First-principles data

Q: What does SevenNet-0 (machine-learned potential) give for Fe3As [Pm-3n]?
A: The unit-cell volume (8 atoms) is 98.26 Å³.

Task: estimate the HSE06 result for Ba2HfS2Se2 [I4/mmm, No. 139].
Answer: unit cell volume 403.6 Å³, number of formula units Z 2 and volume per atom 28.83 Å³

Q: What does r²SCAN give for Zr3Co2Ga3 [Cmcm, No. 63]?
A: The unit cell volume is 534.7 Å³ and the number of formula units Z is 4.

Task: estimate the r²SCAN+rVV10 result for CrB2 [P63/mmc].
Answer: cell volume V (12 atoms) 92.52 Å³ and volume per atom 7.710 Å³

Task: estimate the r²SCAN result for CsTlGeCl5Br [Imm2, No. 44].
Answer: unit cell volume 528.0 Å³, number of formula units Z 2 and volume per atom 29.33 Å³

Task: estimate the PET-MAD-S 1.6+D3(BJ) (machine-learned potential) result for CFN [Pmmn, No. 59] (remark: doubtful: it relaxed to a cell whose proportions differ from the given one's by over 8%).
Answer: unit cell volume (6 atoms) 104.5 Å³ and volume per atom 17.42 Å³

Q: What does HSE06+D3 give for C8O4Se2 [Pnnm, No. 58] (remark: doubtful: it relaxed to a cell whose proportions differ from the given one's by over 8%)?
A: The unit cell volume is 444.1 Å³, the number of atoms in the cell is 28 and the volume per atom is 15.86 Å³.

Q: What does r²SCAN give for KAgSnF6 [F-43m, No. 216]?
A: The cell volume V is 663.9 Å³ and the number of atoms in the cell is 36.

Task: estimate the r²SCAN result for Sc4Zr2Nb4SnC8 [P2/m, No. 10].
Answer: conventional cell volume 274.0 Å³ and number of formula units Z 1

Q: What does r²SCAN give for BaGd2O4 [Pnma]?
A: The unit cell volume (Z = 4) is 452.2 Å³ and the volume per atom is 16.15 Å³.

Q: What does PBEsol give for Pb3Ge5 [C222, No. 21]?
A: The unit cell volume is 373.8 Å³ and the number of atoms in the cell is 16.

Task: estimate the PBEsol result for manganous sulfide [P6_3/mmc, No. 194].
Answer: unit cell volume (4 atoms) 53.63 Å³

Q: What does GFN1-xTB (tight binding) give for Pb2SeTe [R-3m]?
A: The volume of the conventional unit cell (hexagonal axes) is 335.8 Å³, the number of formula units Z is 3 and the volume per atom is 27.98 Å³.

Q: What does r²SCAN give for Sc4IrPt2Zn [R-3m, No. 166]?
A: The unit cell volume (hexagonal axes) is 421.3 Å³, the number of formula units Z is 3 and the volume per atom is 17.55 Å³.

Q: What does PET-OMat-S (machine-learned potential) give for HfCo2Al5 [I4/mmm, No. 139]?
A: The unit cell volume is 230.7 Å³ and the number of formula units Z is 2.

Task: estimate the r²SCAN result for Sc4BiTe3 [Cmmm, No. 65].
Answer: unit cell volume 415.8 Å³ and number of formula units Z 2

Task: estimate the PET-OMat-S (machine-learned potential) result for Zn5S4Te [I-4m2].
Answer: cell volume V 438.3 Å³ and number of atoms in the cell 20

Q: What does r²SCAN give for Ag2CuAsSe4 [I-42m]?
A: The unit cell volume is 389.8 Å³, the number of formula units Z is 2 and the volume per atom is 24.36 Å³.

Task: estimate the r²SCAN+rVV10 result for CrBrCl2 [C2/m].
Answer: cell volume (Z = 4) 377.6 Å³ and volume per atom 23.60 Å³

Task: estimate the r²SCAN+rVV10 result for tin(II) bromide iodide [Pnma, No. 62].
Answer: unit-cell volume 410.0 Å³ and number of formula units Z 4

Task: estimate the PBE result for YIn2GaO6 [R3, No. 146].
Answer: cell volume V (hexagonal axes, Z = 3) 384.5 Å³

Q: What does HISS give for Zn3Al [P-1, No. 2]?
A: The cell volume (Z = 1) is 61.76 Å³.

Task: estimate the r²SCAN+rVV10 result for C9H15BN8 [P-1, No. 2].
Answer: volume of the unit cell (66 atoms) 608.5 Å³

Task: estimate the PBE+D3(BJ) result for NbMoS2Se2 [P3m1].
Answer: cell volume (6 atoms) 115.1 Å³

Task: estimate the SevenNet-l3i5 (machine-learned potential) result for La3SO3 [R-3, No. 148].
Answer: cell volume (hexagonal axes) 914.3 Å³ and number of atoms in the cell 42

Q: What does r²SCAN+rVV10 give for ZnZr2N2Cl4 [Pmm2, No. 25]?
A: The volume of the conventional unit cell is 189.6 Å³ and the number of formula units Z is 1.

Q: What does r²SCAN+D3(BJ) give for C8H10O4 [P2_1, No. 4]?
A: The cell volume V (Z = 2) is 366.6 Å³.

Q: What does HSEsol give for InAl3Sb4 [P-43m, No. 215]?
A: The unit cell volume is 239.5 Å³, the number of formula units Z is 1 and the volume per atom is 29.94 Å³.

Q: What does PBE give for AlGa3P4 [P-43m]?
A: The unit cell volume is 166.8 Å³ and the number of formula units Z is 1.

Q: What does r²SCAN give for Ta2CSe [P-3m1, No. 164]?
A: The cell volume is 130.7 Å³ and the number of formula units Z is 2.

Task: estimate the LDA result for Sr2Pd2Ga [Immm, No. 71].
Answer: cell volume 225.1 Å³, number of atoms in the cell 10 and volume per atom 22.51 Å³

Q: What does PET-OMat-S (machine-learned potential) give for Hf3P4 [I-43d]?
A: The unit-cell volume is 481.0 Å³ and the number of atoms in the cell is 28.